Calculations on monoclinic thallium yttrium fluoride TlY2F7 (C2/m) with DFT-PBE yield a cell volume (40 atoms) of 576.8 Å³.
Calculations on tetragonal EuCuOTe (P4/nmm) with DFT (r2SCAN) yield a unit cell volume (8 atoms) of 161.9 Å³.
Calculations on hexagonal Sc3CuRh2Ga3 intermetallic (P-62m) with PET-OMAD-S (machine-learned potential) yield a unit-cell volume of 144.8 Å³ and a number of formula units Z of 1.
With SOGGA, we obtain for rhombohedral indium tin oxide InSnO2 (R-3m) a cell volume V (hexagonal axes, 12 atoms) of 187.7 Å³ and a volume per atom of 15.64 Å³.